formula & symmetry & theory & energy above hull (E$_{hull}$) [meV per atom] & E$_{coh}$ per atom [eV/atom] & density of states at the Fermi level [per eV per atom] & Sommerfeld parameter γ from the bare DOS at E$_F$ [mJ/(mol K²)] & density [g cm⁻³] & formation energy per atom including spin-orbit coupling [eV/atom] \\
\hline
Rh$_3$Sn$_4$Sr$_2$Zn & P$\bar{4}$m2 & r2SCAN & 75 & 4.02 & 0.63 & 14.8 & 7.51 & -0.576 \\
Al$_5$La$_2$Pt$_4$ & Fmmm & r2SCAN & 84 & 5.49 & 0.34 & 8.7 & 9.28 & -1.061 \\